Computed values

According to HSE06+D3, triclinic C6H12N2PdS4 (space group P-1, #2) (under 4.5 GPa) has a d_max from Pd to its first coordination shell of 2.320 Å and a relative change in volume ΔV/V_0 of -19.09 %.